Simulation summary

crystal  symmetry  method  result
Ag (elemental silver)  R-3m  PET-OMAD-S (machine-learned potential)  unit cell volume (hexagonal axes) 149.6 Å³; number of atoms in the cell 9; volume per atom 16.63 Å³
Ta6MoW4Cu  Imm2  MACE-MPA-0 (machine-learned potential)  volume of the conventional unit cell 402.5 Å³; number of formula units Z 2